Calculations on CdSc2SnO6 (R3, rhombohedral) (ε_[0001] = +0.5%, uniaxial) with TASK yield a computed bandgap energy of 4.2 eV.
Calculations on Rb2SiAs2 (Ibam) with DFT-r2SCAN yield a magnetic moment per atom of 0.0 μB per atom.
With r²SCAN+U, we obtain for K2USbO6 (Fm-3m, cubic) a density of states effective mass for electrons of 4.1 mₑ, an electron effective density of states (Nc) at 300 K of 2e+20 cm^-3, a ΔE to next CB (same spin) of 0.15 eV, an effective hole mass for density of states calculations of 39 mₑ, a hole effective density of states (Nv) at 300 K of 6e+21 cm^-3 and an energy offset ΔE to the next same-spin valence band of 0.79 eV.
Calculations on C28H38Br2Cu2N2P2PtS2 (P-1, triclinic) with r²SCAN+rVV10 shifted to the HSE06 gap yield a direct optical absorption onset E_onset at 1 μm⁻¹ of 3.44 eV, a computed absorption edge offset above E_g of 0.12 eV, a direct optical absorption onset E_onset at 10 μm⁻¹ of 3.44 eV, a direct contribution to the absorption coefficient at 589 nm of 0.00 per μm and an ideal solar cell efficiency for a 0.5 μm thick absorber with direct absorption only of 1.4 %.
With DFT-PBEsol, we obtain for Co3Ga (Fm-3m) an electron-phonon coupling strength in the minority spin channel of 0.49 and a transport EPC parameter in the minority spin channel of 0.54.
With DFT-r2SCAN, we obtain for the (001) facet of γ-UO3 (I41/amd, tetragonal) a surface ionization potential (IP) of 8.2 eV.
With r²SCAN+rVV10, we obtain for C7H12O2 (P21) a Pugh's ductility index (B/G) of 1.95, a longitudinal wave velocity of 3.94 km/s, a shear-wave speed c_s of 2.18 km/s, an average elastic wave velocity v_m of 2.42 km/s, a Θ_D of 360 K and a minimum lattice thermal conductivity of 1.1 W/m·K.
Calculations on Mg2AuSn (P4/mmm, tetragonal) with DFT-PBEsol yield a volume per atom of 20 Å³ per atom.